Calculated properties

Task: estimate the DFT-r2SCAN result for a (221) slab of Nb3Zn intermetallic (space group Pm-3n).
Answer: E_vac − E_F 3.87 eV

Q: What does MACE-MPA-0 (machine-learned potential) give for lithium ruthenium oxide (Li5RuO4) (space group C2/m) (remark: without LO-TO splitting)?
A: The maximum zone-center phonon frequency (no LO-TO splitting) is 601 1/cm.

Q: What does r²SCAN + SOC give for BaSiH6 (space group R-3m)?
A: The valence-band spin splitting is 0.00 meV, the spin-splitting parameter α of the valence band is 0.00 eV Å, the spin-orbit-induced spin splitting in the conduction band is 0.00 meV and the conduction-band spin-splitting coefficient α is 0.00 eV Å.

Q: What does r²SCAN+U give for V4O7F5 (space group P1) (remark: without LO-TO splitting)?
A: The maximum zone-center phonon frequency (no LO-TO splitting) is 1041 1/cm.

Task: estimate the DFT-r2SCAN result for europium tin sulfide (Eu5Sn3S12) (space group Pmc2_1).
Answer: europium 5d density of states at the Fermi energy per eV per europium atom 0.049, europium 4f density of states at the Fermi energy per eV per europium atom 3.92, tin 5s density of states at the Fermi energy per eV per tin atom 0.008, tin 5p density of states at the Fermi energy per eV per tin atom 0.006 and sulfur 3p density of states at the Fermi energy per eV per sulfur atom 0.082

Task: estimate the DFT-r2SCAN result for lanthanum technetium oxide (La3Tc2O10) (space group C2/m).
Answer: density of states effective mass for electrons 6.0 m0, conduction band effective density of states N_c at 300 K 3.7e+20 cm⁻³, E(next same-spin CB) − E(lowest CB) 0.03 eV, effective hole mass 10 m0, density-of-states mass m_d* for holes 9.9 m0 and 300 K effective density of valence-band states N_V 7.9e+20 cm⁻³

Q: What does r²SCAN+rVV10 give for LaI2Cl (space group Cmcm)?
A: The atomic volume is 43.0 Å³ per atom.

Task: estimate the PBEsol+SOC result for cesium potassium molybdenum bromide (Cs2KMoBr6) (space group Fm-3m).
Answer: net spin moment 0.30 Bohr magnetons per atom

Task: estimate the r²SCAN+U result for the (001) surface of Fe7(PO4)6 (space group P-1) (ending in O over FeO, from the bulk band edges).
Answer: valence band maximum below the vacuum level 5.83 eV

Task: estimate the DFT-r2SCAN result for Zr2Cr3Mn intermetallic (space group C2/m).
Answer: shear modulus 65.1 GPa, Young's modulus 158 GPa, Poisson ratio (ν) 0.22, density ρ 6.55 g/cm^3, bulk modulus B 92.7 GPa and A^U 0.17

Q: What does DFT-r2SCAN give for La2Ag3AuSn4 intermetallic (space group P-4m2)?
A: The ρ × λ (worst axis) is 27.3 ×10⁻¹⁶ Ω m².

Task: estimate the DFT-r2SCAN result for La2O2(SeO3) (space group Pc) (remark: signs depend on the cell's orientation).
Answer: EO coefficient r31 2.08 pm/V, EO coefficient r11 1.35 pm/V, EO coefficient r33 1.06 pm/V, EO coefficient r13 0.67 pm/V, EO coefficient r51 0.43 pm/V and EO coefficient r53 0.29 pm/V